Computed values

optB88-vdW run on Cd1 F2 H2 Zn1 in Cmmm, no. 65 finished: conventional cell volume = 146.0 Å³, number of formula units Z = 2, volume per atom = 12.17 Å³
GFN1-xTB (tight binding) run on Al6 As1 P4 Sb1 in Cm, no. 8 finished: cell volume V = 525.3 Å³, number of atoms in the cell = 24
DFT-PBEsol run on B4 Hf1 Mo1 in P6/mmm, no. 191 finished: volume of the conventional unit cell (Z = 1) = 54.88 Å³
DFT (r2SCAN) run on Ag1 H6 Ir1 Rb2 in P-3m1, no. 164 finished: cell volume V (10 atoms) = 164.8 Å³
DFT (r2SCAN) run on Ir1 N1 W2 in P-6m2, no. 187 finished: cell volume V = 50.20 Å³, number of formula units Z = 1, volume per atom = 12.55 Å³
rev-vdW-DF2 run on KNaBaH4 in I4mm finished: cell volume = 250.2 Å³, number of atoms in the cell = 14, volume per atom = 17.87 Å³
DFT (r2SCAN) run on Cu2 In2 S5 Zn1 in Cm, no. 8 finished: volume of the unit cell (20 atoms) = 417.8 Å³
BEEF-vdW run on L21 TaCo2Al finished: unit cell volume = 212.1 Å³, number of atoms in the cell = 16
r2SCAN+rVV10 run on In2 S5 in C2/m, no. 12 finished: cell volume (Z = 2) = 330.0 Å³
PET-OMat-S (machine-learned potential) run on ordered Ba0.5Sr0.5TiO3 in P4mm, no. 99 finished: cell volume (10 atoms) = 129.2 Å³
DFT-PBEsol run on B3 MgTe finished: volume of the conventional unit cell = 266.9 Å³, number of formula units Z = 4
rVV10 run on Re1 S1 Se1 in C2/m, no. 12 finished: conventional cell volume = 230.7 Å³, number of formula units Z = 4
SevenNet-l3i5 (machine-learned potential) run on Bi1 Mn2 in P4/nmm, no. 129 (remark: not the ground state) finished: volume of the conventional unit cell (Z = 2) = 112.6 Å³, volume per atom = 18.76 Å³
hybrid DFT (HSE06) run on Ca4 Ge1 S2 Te3 in P1, no. 1 finished: cell volume = 285.1 Å³, number of formula units Z = 1, volume per atom = 28.51 Å³
DFT-PBEsol run on In1 S2 Ta1 in P63/mmc, no. 194 finished: conventional cell volume = 162.8 Å³, number of formula units Z = 2
DFT-PBEsol run on Cu1 Pt1 in Pm-3m, no. 221 finished: volume of the conventional unit cell = 26.35 Å³, number of atoms in the cell = 2, volume per atom = 13.17 Å³